[LDA] Sc2Zr3Co13 (P3m1) (remark: the magnetic order is undecided): magnetic moment = 0.00 μB per formula unit
[r²SCAN+rVV10] Au2SbO3 (Pmmm): total spin moment = 0.00 μB/formula unit
[GGA-PBEsol] cubic CaMnO3: total magnetic moment = 0.00 μB per formula unit
[r²SCAN] RbNaCoMnSe3 (P-1) (remark: the magnetic order is undecided): magnetic moment = 1.67 μB per formula unit